| formula | symmetry | functional | unit-cell volume (24 atoms) [Å³] |
|---|---|---|---|
| monoclinic HfZr2Ir6Pt3 | No. 12 | r2SCAN meta-GGA | 374.6 |